{"compound": "Ca3P4Y5", "space_group": "R-3m", "system": "element: Ca", "method": "PBEsol, harmonic, at constant volume", "vibrational heat capacity at 298 K from PBEsol harmonic phonon calculations [J/(mol K)]": 278}
{"compound": "ClCs2F5Pb2", "space_group": "Imm2", "method": "PBEsol, harmonic, at constant volume", "vibrational heat capacity at 298 K from PBEsol harmonic phonon calculations [J/(mol K)]": 240}
{"compound": "orthorhombic perovskite lutetium cobaltite (LuCoO3)", "method": "PBEsol, harmonic, at constant volume", "vibrational heat capacity at 298 K from PBEsol harmonic phonon calculations [J/(mol K)]": 95.0}
{"compound": "Lu2Rh3Ge", "space_group": "P63/mmc", "method": "PBEsol, harmonic, at constant volume", "vibrational heat capacity at 298 K from PBEsol harmonic phonon calculations [J/(mol K)]": 143.4}
{"compound": "LiNdSe2", "space_group": "R-3m", "system": "element: Li", "method": "PBEsol, harmonic, at constant volume", "vibrational heat capacity at 298 K from PBEsol harmonic phonon calculations [J/(mol K)]": 96.0}
{"compound": "ZrAs2", "space_group": "P4/nmm", "method": "PBEsol, harmonic, at constant volume", "vibrational heat capacity at 298 K from PBEsol harmonic phonon calculations [J/(mol K)]": 70.8}
{"compound": "Ge2TaTi2", "space_group": "P4/mbm", "system": "element: Ge", "method": "PBEsol, harmonic, at constant volume", "vibrational heat capacity at 298 K from PBEsol harmonic phonon calculations [J/(mol K)]": 114.0}
{"compound": "CdCsSe3Y", "space_group": "Cmcm", "system": "element: Cs", "method": "PBEsol, harmonic, at constant volume", "vibrational heat capacity at 298 K from PBEsol harmonic phonon calculations [J/(mol K)]": 145.2}
{"compound": "LiNbSi2", "space_group": "I4/mmm", "method": "PBEsol, harmonic, at constant volume", "vibrational heat capacity at 298 K from PBEsol harmonic phonon calculations [J/(mol K)]": 83.6}
{"compound": "Ag2BaS2", "space_group": "P-3m1", "system": "element: Ag", "method": "PBEsol, harmonic, at constant volume", "vibrational heat capacity at 298 K from PBEsol harmonic phonon calculations [J/(mol K)]": 119.5}
{"compound": "LiMg2Pt2", "space_group": "Immm", "method": "PBEsol, harmonic, at constant volume", "vibrational heat capacity at 298 K from PBEsol harmonic phonon calculations [J/(mol K)]": 112.5}
{"compound": "Ge2MgTm2", "space_group": "P4/mbm", "method": "PBEsol, harmonic, at constant volume", "vibrational heat capacity at 298 K from PBEsol harmonic phonon calculations [J/(mol K)]": 118.5}
{"compound": "Cu2LaLu", "space_group": "Fm-3m", "method": "PBEsol, harmonic, at constant volume", "vibrational heat capacity at 298 K from PBEsol harmonic phonon calculations [J/(mol K)]": 98.0}
{"compound": "CsHgNdSe3", "space_group": "Cmcm", "method": "PBEsol, harmonic, at constant volume", "vibrational heat capacity at 298 K from PBEsol harmonic phonon calculations [J/(mol K)]": 146.4}
{"compound": "Ta3SnH2", "space_group": "P42/mmc", "system": "element: H", "method": "PBEsol, harmonic, at constant volume", "vibrational heat capacity at 298 K from PBEsol harmonic phonon calculations [J/(mol K)]": 100.2}
{"compound": "CdInRh2", "space_group": "Fm-3m", "method": "PBEsol, harmonic, at constant volume", "vibrational heat capacity at 298 K from PBEsol harmonic phonon calculations [J/(mol K)]": 95.6}